Computed values

- AgGe3Te4 (Pm): r2SCAN+rVV10 mass per unit volume 6.73 g/cm3, E_hull (compound itself excluded from the hull) 27 meV/atom, cohesive energy 3.19 eV per atom, density of states at the Fermi energy 0.34 per eV per atom
- cobalt boride CoB (Pnma): r2SCAN+rVV10 cohesive energy (Ec) 5.95 eV per atom
- CdZnPb2Sb4 (I-4): DFT-LDA density of electronic states g(E) within roughly 0.2 eV on either side of the Fermi level 0.091 states/eV per atom
- intermetallic Sc2Zn15Ga2 (R-3m): r2SCAN meta-GGA reflectivity (450 nm) 67 %, reflectivity (550 nm) 61 %, reflectivity (633 nm) 60 %, reflectivity (650 nm) 59 %
- Fm-3m Ag(100) on P63mc KSnAs(10-10): r2SCAN+rVV10 (remark: this method failed a lab check: work of separation) ideal work of separation (W_sep) 0.980 J/m²
- Heusler alloy GeRu2Ti, at 300 K: r2SCAN meta-GGA third- to second-order force ratio F3/F2 in percent at classical thermal displacements 11, percent 4-phonon contribution to τ⁻¹ of heat-carrying phonons 8, off-diagonal contribution to lattice thermal conductivity in percent 0.00
- 3R-NbSe2: r2SCAN+rVV10 average Nb Bader charge 1.53 e, average Se Bader charge -0.77 e
- Mg5S4Se (I4/mmm): PET-OMAD-S (machine-learned potential) lowest zone-center optical phonon frequency (negative if imaginary) 74.72 1/cm
- AuNpO8P2 (P-1): r2SCAN shifted to the HSE06 gap calculated offset of the absorption onset above the band gap 0.04 eV, absorption threshold for vertical transitions at α = 10 μm⁻¹ 1.48 eV, coefficient of direct absorption for 589 nm light 16 per μm, ideal solar cell efficiency for a 0.5 μm thick absorber with direct absorption only 31.1 %
- barium zinc oxide Ba3ZnO4 (R-3c), at 300 K: r2SCAN meta-GGA κ_lat (a axis) 1.9 W/m·K, κL along b 1.9 W/m·K, c-axis phonon thermal conductivity kph 1.9 W/m·K
- intermetallic BaPd2Sn2 (P2_1/m): r2SCAN meta-GGA DOS at the Fermi level (SOC included) 0.50 per eV per atom
- CNa2O7PV (P2_1): r2SCAN+U electron effective mass along b 3.1 m₀